First-principles data

Q: What does DFT-r2SCAN give for tetragonal Zr6AlSn (space group No. 123)?
A: The unscreened Drude plasma energy is 3.08 eV, the smallest principal Drude plasma energy ħω_p is 2.93 eV, the lowest plasmon energy ħω_pl is 15.99 eV, the −ε′/ε″ (633 nm) is 0.06, the solar-weighted absorptance of an optically thick sample is 38 % and the visible light transmittance of a 10 nm film is 21 %.